Simulation summary

DFT-r2SCAN gives CrAl3 (I4/mmm) (remark: not the ground state; doubtful) a volume of the unit cell (Z = 4) of 235.4 Å³.